Computed values

With r²SCAN+U and HSE06, we obtain for Sr3CaNi2W2O12 (P1) an electronic contribution to the dielectric constant of 4.36, an ε_ionic of 14.9, a refractive index of 2.09, an optical birefringence of 0.008, a normal-incidence reflectivity from ε_∞ of 0.124 and an electronic polarizability α_e of 30.6 Å³ per formula unit. Calculations on C2H5CdN3O5S (P-1) with r²SCAN and r²SCAN+rVV10 yield an electronic contribution to the dielectric constant of 2.49, an ε_ionic of 2.79, a refractive index of 1.58, an optical birefringence of 0.125, a normal-incidence reflectivity from ε_∞ of 0.050 and an electronic polarizability α_e of 14.8 Å³ per formula unit. With HSEsol, we obtain for Ag₂Cl₆Ga₂Hg₃S₂ (P1̄) an electronic contribution to the dielectric constant of 4.22, a min. optical phonon freq. (Γ point) of 13 cm⁻¹ and a maximum phonon frequency ω_max at Γ (with NAC) of 397 cm⁻¹. Calculations on La₃S₆Sc (Pnnm) with DFT (r2SCAN) yield an electronic contribution to the dielectric constant of 7.09, an ε_ionic of 13.6, a refractive index of 2.66, an optical birefringence of 0.035, a normal-incidence reflectivity from ε_∞ of 0.206 and an electronic polarizability α_e of 37.9 Å³ per formula unit. Calculations on wolframite-type manganese(II) molybdate (lattice parameters and atomic positions from r2SCAN+rVV10) with hybrid DFT (HSE06) (remark: on the structure from r²SCAN+rVV10) yield an electronic contribution to the dielectric constant of 6.44. With r²SCAN and HSE06, we obtain for 1212-type Ba₂Cu₂O₇PrTl (remark: has imaginary modes) an electronic contribution to the dielectric constant of 5.03, a refractive index of 2.24, an optical birefringence of 0.079, a normal-incidence reflectivity from ε_∞ of 0.147, an electronic polarizability α_e of 26.3 Å³ per formula unit and an ω_LO,max of 606 cm⁻¹. As measured, TlMnCl3 (G0, cubic perovskite, Pm-3m) has a refractive index of 1.9459 (at 577 nm, 337 K). With hybrid DFT (HSE06), we obtain for thallium manganese trichloride (TlMnCl₃) (Pnma) an electronic contribution to the dielectric constant of 3.70, a refractive index of 1.92, an optical birefringence of 0.010, a normal-incidence reflectivity from ε_∞ of 0.100 and an electronic polarizability α_e of 14.3 Å³ per formula unit. Calculations on NiO₈P₂Sr₂ (P2₁/c) with r²SCAN+U and HSE06 yield an electronic contribution to the dielectric constant of 2.72, an ε_ionic of 5.62, a refractive index of 1.65, an optical birefringence of 0.030, a normal-incidence reflectivity from ε_∞ of 0.060 and an electronic polarizability α_e of 15.2 Å³ per formula unit. Calculations on MnO₇Si₂Sr₂ (P4̄2₁m) with hybrid DFT (HSE06) yield an electronic contribution to the dielectric constant of 2.75, a refractive index of 1.66, an optical birefringence of 0.019, a normal-incidence reflectivity from ε_∞ of 0.061 and an electronic polarizability α_e of 15.0 Å³ per formula unit. Calculations on Cu₂Se₄SiSr (I222) with hybrid DFT (HSE06) yield an electronic contribution to the dielectric constant of 6.29, a refractive index of 2.51, an optical birefringence of 0.174, a normal-incidence reflectivity from ε_∞ of 0.185 and an electronic polarizability α_e of 28.7 Å³ per formula unit. With hybrid DFT (HSE06), we obtain for BaAu2SnS4 (C2221) an electronic contribution to the dielectric constant of 6.36, a refractive index of 2.52, an optical birefringence of 0.357, a normal-incidence reflectivity from ε_∞ of 0.187 and an electronic polarizability α_e of 30.9 Å³ per formula unit. Calculations on CuO₁₀U₃ (P1̄) with hybrid DFT (HSE06) yield an electronic contribution to the dielectric constant of 4.26, a refractive index of 2.06, an optical birefringence of 0.186, a normal-incidence reflectivity from ε_∞ of 0.121 and an electronic polarizability α_e of 25.6 Å³ per formula unit. Calculations on BaO₆W₂ (C2/m) with hybrid DFT (HSE06) yield an electronic contribution to the dielectric constant of 4.30, a min. optical phonon freq. (Γ point) of 82 cm⁻¹ and a maximum phonon frequency ω_max at Γ (with NAC) of 819 cm⁻¹. In the lab, CaMoO4 (powellite, I41/a) shows a size of the birefringence of 0.011 (at 589 nm). In the lab, CaMoO4 (powellite, tetragonal, I41/a) shows a refractive index of 1.974 (at 589 nm). Calculations on calcium molybdenum oxide (CaMoO₄) (I4₁/amd) with DFT (r2SCAN) yield an electronic contribution to the dielectric constant of 3.22, an ε_ionic of 5.03, a refractive index of 1.79, an optical birefringence of 0.084, a normal-incidence reflectivity from ε_∞ of 0.081 and an electronic polarizability α_e of 9.06 Å³ per formula unit. Calculations on MgV3O8 (Cm) with hybrid DFT (HSE06) yield an electronic contribution to the dielectric constant of 5.60, a refractive index of 2.37, an optical birefringence of 0.260, a normal-incidence reflectivity from ε_∞ of 0.165 and an electronic polarizability α_e of 19.8 Å³ per formula unit. With r²SCAN and r²SCAN+rVV10, we obtain for CuLaSSrTe₂ (Cmcm) an electronic contribution to the dielectric constant of 7.86, an ε_ionic of 8.96, a refractive index of 2.80, an optical birefringence of 0.055, a normal-incidence reflectivity from ε_∞ of 0.225 and an electronic polarizability α_e of 27.8 Å³ per formula unit.